First-principles data

Compound & Symmetry & Theory & Permittivity at 633 nm (ε1) & Permittivity at 633 nm (ε2) \\
\hline
EuCu4As2 & R-3m & DFT-r2SCAN & 9.0 & 17 \\